First-principles data

* Co3Ge2 [P-6m2]: r²SCAN interband ε2 (0.5 eV) 34, interband ε2 (0.75 eV) 43, interband ε2 (1 eV) 42, interband ε2 (1.25 eV) 28, interband ε2 (1.5 eV) 24, interband ε2 (2 eV) 20
* tetragonal Yb4As2O [I4/mmm]: HSE calculated least direct gap 0.57 eV, calculated band gap with spin-orbit coupling 0.00 eV
* orthorhombic Sn2Ga4PtPdCa2 [Amm2]: MS2 density of states within about 0.4 eV of the Fermi level 0.360 states/eV per atom
* cubic PuTlO3 [Fd-3m]: r2SCAN+U sizes of spin moments (with spin-orbit coupling, Pu) 2.62 μB, net spin moment (with spin-orbit coupling) 2.84 μB per formula unit
* rhombohedral Al5Ag12Ba2 [R-3m]: r²SCAN width of hyperbolic range 0.00 eV, mean interband ε2 from 800 to 2500 nm 56
* trigonal PuMnRbBr6 [P-31c]: r2SCAN+U+rVV10 calculated least direct gap 1.07 eV, calculated band gap with spin-orbit coupling 0.92 eV
* tetragonal AlAuTe2 [I-42d]: HSE calculated smallest direct gap 1.160 eV, hole mass (harmonic mean over directions) 0.212 m_e
* orthorhombic VZnFrF6 [Imma]: HSE calculated band gap 3.7 eV
* orthorhombic Sn3CuAgAu7 [Imm2], [010] axis strained uniaxially by -2.4%: GGA-PBEsol volume 18 Å³ per atom
* rhombohedral SnS2 [R-3m], electron carriers: r2SCAN + spin-orbit coupling Seebeck coefficient at 600 K (doping 1e+18 per cm³) -652 μV/K, Seebeck coefficient at 600 K (doping 1e+19 per cm³) -454 μV/K, Seebeck coefficient at 600 K (doping 1e+20 per cm³) -258 μV/K, Seebeck coefficient at 600 K (doping 1e+21 per cm³) -88 μV/K
* Ag2CdSiTeS3 [Cm]: r²SCAN mean Bader basin volume (Ag) 22.2 Å³, mean Bader basin volume (Cd) 21.5 Å³, mean Bader basin volume (Si) 8.2 Å³, mean Bader basin volume (Te) 37.9 Å³, mean Bader basin volume (S) 27.2 Å³
* rhombohedral SmKS2 [R-3m]: r2SCAN+rVV10 vibrational free energy (50 K) 31 meV/atom, vibrational free energy (100 K) 27 meV/atom, vibrational free energy (200 K) 8 meV/atom, vibrational free energy (298 K) -21 meV/atom, vibrational free energy (600 K) -155 meV/atom, vibrational free energy (1000 K) -391 meV/atom
* rhombohedral Mn3Ag4Te8 [R-3m]: r2SCAN+rVV10 mean Bader basin volume (Ag) 21.7 Å³, mean Bader basin volume (Mn) 12.8 Å³, mean Bader basin volume (Te) 34.1 Å³
* orthorhombic NiCoCr4B4 [Pmmn], superlattice period 2 + 2: MACE-MPA-0 (machine-learned potential) bulk modulus 293 GPa
* monoclinic VMnRbCl6 [C2]: r2SCAN+U+rVV10 quadrupole coupling size (Mn) 4.81 MHz, highest NQR line (Mn) 1.31 MHz, field gradient Vzz (V) 7.03 ×10²¹ V/m², field gradient's asymmetry (V) 0.57, quadrupole coupling size (V) 8.84 MHz, highest NQR line (V) 1.83 MHz
* monoclinic BaP2 [P21/c], hole-type charge carriers: r2SCAN + spin-orbit coupling (remark: The undoped crystal's own electrons and holes change the coefficient by 10 μV/K or more up to 10¹⁸ per cm³ at 600 K and up to 10¹⁹ at 900 K, and the second set's often at heavier doping and lower temperature too. Those values hang on the gap, and on giving electrons and holes the same relaxation time. r2SCAN usually makes a gap too narrow. HSE06 gives these bands a gap of 1.12 eV) Seebeck coefficient at 600 K (doping 1e+18 per cm³) 678 μV/K, Seebeck coefficient at 600 K (doping 1e+19 per cm³) 491 μV/K, Seebeck coefficient at 600 K (doping 1e+20 per cm³) 301 μV/K, Seebeck coefficient at 600 K (doping 1e+21 per cm³) 139 μV/K
* orthorhombic Pd3Rb6Br4Cl8 [Amm2]: HSE calculated band gap 2.8 eV
* wurtzite ZnO, Li-Mg pair (LiZn–MgZn): r²SCAN lowest energy found relative to the nearest pair (charge -1, 4.56 Å apart) -0.01 eV
* triclinic CoAs2Te2O10 [P-1]: r2SCAN+U energy above hull 62 meV/atom, density 6.15 g/cm³, formation energy with spin-orbit coupling -1.255 eV/atom
* monoclinic Be2CdKF8 [C2/m]: r²SCAN mean Bader basin volume (K) 19.6 Å³, mean Bader basin volume (Cd) 13.7 Å³, mean Bader basin volume (Be) 1.3 Å³, mean Bader basin volume (F) 14.1 Å³
* orthorhombic AgGdBaSe3 [Cmcm]: r2SCAN+rVV10 distance to the next valence band of its spin 0.00 eV
* monoclinic V2O5 [C2/m]: r2SCAN+rVV10 nearest neighbours (V–O) 1.58 Å
* KPt2S3 [R-3m], Cl on S's site: r2SCAN with HSE06 band edges emission width at 300 K (hole capture at charge 0) 0.39 eV
* hexagonal Al3RhGd3Ge2 [P-62m]: r²SCAN formation energy -0.9 eV per atom